DFT results

When Mo₂OF₈ (C2/m, #12) is calculated with r2SCAN+U+rVV10, the formation energy per atom is -2.5 eV/atom.

When K₂BiSbS₂Se₂ (Cm, #8) is calculated with PET-MAD-S 1.6 (machine-learned potential), the formation energy per atom is -0.9 eV/atom.

When Lu₂ZrIn intermetallic (P4/mmm, #123) is calculated with revTPSS (remark: doubtful: it includes the strain energy of another functional's geometry), the formation energy per atom is -0.4 eV/atom.

When lead titanium oxide (PbTi₂O₅) (C2, #5) is calculated with r2SCAN, the formation energy per atom is -2.8 eV/atom.